First-principles data

formula & space group & case & functional & remark & result \\
\hline
Y4Ag2In5 & P2/m & - & r2SCAN meta-GGA & - & interband ε2 (0.5 eV) 66; interband ε2 (0.75 eV) 47; interband ε2 (1 eV) 31; interband ε2 (1.25 eV) 20; interband ε2 (1.5 eV) 17; interband ε2 (2 eV) 15 \\
Ti$_3$Li$_2$O$_6$ & Fddd & - & r2SCAN meta-GGA & - & least plasma energy over polarisations 1.32 eV; ratio of the second-greatest to the greatest of the three principal plasma energies 0.96; share of sunlight that a flat surface absorbs 61 %; transmittance of daylight through a film 200 nm thick 56 %; plasmonic quality −ε1/ε2 at 555 nm 0.00; reflectance at 555 nm 5 % \\
Sc4Mg3Rh & P4/mmm & - & r2SCAN meta-GGA & - & bulk modulus 58 GPa \\
Al$_4$PAs$_2$Sb & P-4m2 & - & r2SCAN meta-GGA & without LO-TO splitting & top optical phonon 418 cm-1 \\
Fe6Pt5Ni & Immm & neutral Pt vacancy (site 3 of 3), 36-atom cell & DFT (PBEsol) & - & mean outward shift of the defect site's first shell of neighbours -0.039 Å; largest shift of a host atom 0.085 Å \\
wurtzite Ge$_{0.5}$Si$_{0.5}$ & P6$_3$mc & - & r2SCAN meta-GGA & - & highest polar longitudinal frequency 412 cm-1 \\
PaKCs$_2$S$_4$ & P2/m & - & r2SCAN+rVV10 & - & bulk modulus 32 GPa \\
Sn2OF2 & P21/m & - & r2SCAN+rVV10 & - & hole mass (at 21° from the normal to the bc plane) 0.81 m_e; hole mass (along b) 0.97 m_e; hole mass (at 7° from [10−1]) 1.9 m_e \\
VCoO$_4$ & C2/m & - & r2SCAN+U & - & shear modulus 91 GPa; Young's modulus 236 GPa \\
GaSc$_3$O & Pmmm & - & r2SCAN meta-GGA & - & volume 16.8 Å³/atom \\
PaNa$_5$S$_5$ & C2/m & - & r2SCAN meta-GGA & - & rms displacement along one axis at 0 K (Na) 0.072 Å; rms displacement along one axis at 0 K (Pa) 0.031 Å; rms displacement along one axis at 0 K (S) 0.056 Å \\
GaInMg$_2$Sr & Fmm2 & - & r2SCAN meta-GGA & - & density of states within about 0.4 eV of the Fermi level 0.467 states/eV per atom; highest zone-centre vibration of the computed cell 244.8 cm⁻¹ \\
Pt$_3$Sr$_3$Si & C2/m & - & r2SCAN meta-GGA & - & volume 25.1 Å³/atom \\
anti-Ruddlesden-Popper Ca$_4$Sb$_2$O & - & O vacancy ($\mathrm{V_{O}}$) & r2SCAN+rVV10 with HSE06 band edges & further charges may be stable & emission width at 300 K (hole capture at charge 0) 0.29 eV \\
triclinic CaSi$_2$O$_5$ & - & interstitial Si ($\mathrm{Si_{i}}$) & HSE06 hybrid DFT & further charges may be stable & transition level above valence band (0/-1) 5.35 eV; transition level below conduction band (0/-1) 1.59 eV; transition level above valence band (-1/-2) 5.81 eV; transition level below conduction band (-1/-2) 1.13 eV \\
Zn$_6$Cu$_6$Mg(10-11) slab & P6/mmm & film thickness 7.6 Å & HSE06 hybrid DFT & doubtful: it includes the strain energy of another functional's geometry & surface energy 1.22 J/m2 \\
In$_3$Ir & P4$_2$/mnm & - & r2SCAN meta-GGA & metallic, and in good metals electrons carry most of the heat & bulk over shear modulus 1.82; longitudinal sound speed 4.10 km/s; transverse sound speed 2.31 km/s; mean sound speed 2.57 km/s; Debye temperature 271 K; minimum lattice thermal conductivity 0.61 W/(m K) \\
Ga$_4$CuCo$_3$ & P4/mmm & - & r2SCAN meta-GGA & - & states at the Fermi level per eV per atom of its element (Co 3d) 0.50; states at the Fermi level per eV per atom of its element (Cu 3d) 0.077; states at the Fermi level per eV per atom of its element (Ga 4s) 0.025; states at the Fermi level per eV per atom of its element (Ga 4p) 0.14 \\
HgAsP & P3m1 & - & HSE06+SOC & - & undoped conductivity over relaxation time (300 K) 6.1e-05 ×10¹⁸ per Ω m s; undoped conductivity over relaxation time (600 K) 0.054 ×10¹⁸ per Ω m s; undoped conductivity over relaxation time (900 K) 0.66 ×10¹⁸ per Ω m s \\
MnInCrO4 & Imma & - & r2SCAN+U & - & quadrupole coupling size (In) 120 MHz; highest NQR line (In) 19.0 MHz; field gradient Vzz (Cr) 1.22 ×10²¹ V/m²; field gradient's asymmetry (Cr) 0.73; quadrupole coupling size (Cr) 4.42 MHz; highest NQR line (Cr) 2.40 MHz \\
RuMnHf$_2$ & Fm-3m & - & r2SCAN meta-GGA & - & wavelength (dip in reflectance) 620 nm; reflectance (dip in reflectance) 47 % \\
GaRh$_2$Mn(110) slab & Fm-3m & film thickness 6.3 Å & HISS & - & density of states within about 0.2 eV of the Fermi level 0.264 states/eV per atom; largest spin moment on one atom 4.465 μB \\
LaCa$_3$As$_3$ & P2$_1$3 & - & r2SCAN+rVV10 & - & energy above hull 0.0 meV/atom; cohesive energy 4.39 eV/atom; density 4.40 g/cm³ \\
Cd(H2PO2)2 & C2/c & - & r2SCAN+rVV10 & - & electron mass within layers 2.0 m_e; electron density of states mass 5.6 m_e; effective density of conduction states at 300 K 3.3e+20 per cm³; distance to the next conduction band 0.53 eV; hole mass 4.5 m_e; hole mass within layers 4.0 m_e \\
Ga$_5$ZnSc$_2$ & Pbam & - & r2SCAN meta-GGA & - & shear modulus 64 GPa; Young's modulus 155 GPa \\
La3Si2O7Cl3 & P21 & - & r2SCAN meta-GGA & - & shear modulus 44.5 GPa; Young's modulus 114 GPa; Poisson ratio 0.28; density 4.67 g/cm³; hydrostatic bulk modulus 85.0 GPa; universal anisotropy index 0.06 \\
Pt$_4$Rh$_5$Ir & P4/mmm & substitutional Au on the Rh site ($\mathrm{Au_{Rh}}$) (site 1 of 3), 5% Au substitution & r2SCAN meta-GGA & - & lattice constant a 2.732 Å; lattice constant c 19.45 Å; mean distance from the doped site to its 12 nearest neighbours 2.771 Å; change in volume per atom 0.636 % \\
FeRbAs$_2$O$_7$ & P-1 & - & r2SCAN+U & - & electron density of states mass 19 m_e; effective density of conduction states at 300 K 2.1e+21 per cm³; distance to the next conduction band of its spin 0.04 eV; hole mass 10 m_e; hole density of states mass 12 m_e; effective density of valence states at 300 K 1e+21 per cm³ \\
Ba4GeP4 & P-43n & - & r2SCAN+rVV10 & - & density 4.41 g/cm³; energy above competing phases -5 meV/atom; cohesive energy 4.17 eV/atom \\
MgGe$_2$HgTe$_4$ & P2/m & lattice fixed to that of MgSn$_2$HgTe$_4$ & DFT (PBEsol) & - & lowest optical phonon at the zone centre (negative if imaginary) -38.62 cm⁻¹ \\
Cu$_3$NiRuCo$_2$ & Fmm2 & - & DFT (PBEsol) & - & volume 11.2 Å³/atom \\
CoHfP & Pnma & valence-band holes & r2SCAN+SOC & The undoped crystal's own electrons and holes change the coefficient by 10 μV/K or more up to 10²¹ per cm³ at 300 K, up to 10²¹ at 600 K and up to 10²¹ at 900 K, and the second set's often at heavier doping and lower temperature too. Those values, of which some even have their sign reversed, hang on the overlap, and on giving electrons and holes the same relaxation time. r2SCAN can close a real gap. HSE06 gives these bands no gap & Seebeck coefficient at 600 K (doping 1e+18 per cm³) -34 μV/K; Seebeck coefficient at 600 K (doping 1e+19 per cm³) -33 μV/K; Seebeck coefficient at 600 K (doping 1e+20 per cm³) -25 μV/K; Seebeck coefficient at 600 K (doping 1e+21 per cm³) 44 μV/K \\